Q: What does MACE-MPA-0 (machine-learned potential) give for HfMnCu₃Zn in #160 (remark: not the ground state)?
A: The unit cell volume (hexagonal axes) is 253.1 Å³ and the number of formula units Z is 3.

Q: What does DFT (PBEsol) give for CuGaGe in #216?
A: The unit cell volume (Z = 4) is 193.9 Å³ and the volume per atom is 16.15 Å³.

Task: estimate the r2SCAN meta-GGA result for LaHS₂ in #11.
Answer: unit cell volume (Z = 2) 179.3 Å³ and volume per atom 22.41 Å³

Task: estimate the DFT-LDA result for AuFe in #166.
Answer: unit cell volume (hexagonal axes, 6 atoms) 85.57 Å³ and volume per atom 14.26 Å³

Task: estimate the r2SCAN meta-GGA result for CaGd₂O₄ in #227.
Answer: unit cell volume (Z = 8) 922.3 Å³ and volume per atom 16.47 Å³

Task: estimate the SevenNet-l3i5 (machine-learned potential) result for AgGaSeTe in #24.
Answer: unit cell volume (16 atoms) 459.2 Å³

Q: What does DFT-LDA give for ZnGa₂SnAs₄ in #121?
A: The unit cell volume is 372.1 Å³ and the number of atoms in the cell is 16.

Task: estimate the SevenNet-0 (machine-learned potential) result for ZnTe.
Answer: unit cell volume (Z = 4) 236.5 Å³

Q: What does r2SCAN+D3(BJ) give for C₆H₁₂As₂O₈ in #2?
A: The unit cell volume is 305.0 Å³ and the number of atoms in the cell is 28.

Q: What does r2SCAN meta-GGA give for Y₃Te₂Se in #164?
A: The unit cell volume (Z = 1) is 164.7 Å³.

Q: What does DFT (PBEsol) give for TlAlSb₂ in #115?
A: The unit cell volume (4 atoms) is 131.2 Å³.

Task: estimate the rigid-ion Morse (force field) result for Sr₃MgO₄ in #221.
Answer: unit cell volume (8 atoms) 125.1 Å³ and volume per atom 15.63 Å³

Q: What does r2SCAN meta-GGA give for BaIr₂O₅ in #14?
A: The unit cell volume (32 atoms) is 429.8 Å³ and the volume per atom is 13.43 Å³.

Task: estimate the r2SCAN meta-GGA result for Pd₂Cu₇Sn₃ in #44.
Answer: unit cell volume 347.1 Å³ and number of atoms in the cell 24

Q: What does r2SCAN meta-GGA give for YbMgHf₂S₆ in #12?
A: The unit cell volume is 453.8 Å³ and the number of formula units Z is 2.

Task: estimate the DFT (PBEsol) result for Cd₄STe₃ in #38.
Answer: unit cell volume 507.0 Å³ and number of formula units Z 2

Q: What does DFT (PBEsol) give for Ag2InAlSe4 in C2?
A: The unit cell volume (16 atoms) is 410.5 Å³.

Task: estimate the r2SCAN meta-GGA result for VIr2Zn in P4/mmm.
Answer: unit cell volume 54.72 Å³ and number of formula units Z 1

Q: What does DFT (PBEsol) give for Ga₄NP₂Bi in #25?
A: The unit cell volume is 160.3 Å³, the number of atoms in the cell is 8 and the volume per atom is 20.04 Å³.

Q: What does r2SCAN+rVV10 give for enargite-type Cu₃PS₄?
A: The unit cell volume is 270.9 Å³, the number of atoms in the cell is 16 and the volume per atom is 16.93 Å³.

Q: What does DFT (PBEsol) give for TiTa2SiC4 in R3m?
A: The unit cell volume (hexagonal axes) is 242.9 Å³ and the number of atoms in the cell is 24.

Q: What does DFT (PBEsol) give for beta-tridymite SiO₂ in #194?
A: The unit cell volume (Z = 4) is 208.7 Å³.

Task: estimate the optB88-vdW result for TaNbO₅ in #107.
Answer: unit cell volume 268.7 Å³, number of formula units Z 2 and volume per atom 19.20 Å³

Task: estimate the DFT-LDA result for ordered Ga₀.₇₅Al₀.₂₅N in #8.
Answer: unit cell volume (16 atoms) 174.2 Å³